Calculated properties

Crystal; Symmetry; Theory; Relative weight of the Wigner coherence term in κ_lat at 300 K (BTE with the HSE06 hybrid functional) [%]; Highest-to-lowest directional ratio of lattice thermal conductivity κ_l at 300 K obtained by solving the BTE with HSE06; Phonon thermal conductivity κ_ph in the direction where it is lowest, from the Boltzmann equation with HSE06 at 300 K [W/mK]; Mean relative phonon linewidth at 300 K (BTE, HSE06) [%]; Directionally averaged HSE06 κ_L at 300 K [W/mK]
Zn3BeS4; R3m; Boltzmann equation in the hybrid HSE06; 1.70; 1.10; 15.87; 1.27; 16.91